Task: estimate the DFT-LDA result for AgPt₂B [P-3m1, No. 164].
Answer: cell volume 55.05 Å³, number of atoms in the cell 4 and volume per atom 13.76 Å³

Task: estimate the DFT-LDA result for fluorite-type SiO2 [Fm-3m].
Answer: cell volume V 91.93 Å³ and number of formula units Z 4

Task: estimate the r2SCAN+U result for MnBa₂PoO₆ [Fm-3m, No. 225].
Answer: cell volume (40 atoms) 567.2 Å³ and volume per atom 14.18 Å³

Task: estimate the r²SCAN result for B2 CoTi [Pm-3m, No. 221].
Answer: unit cell volume 26.73 Å³ and number of formula units Z 1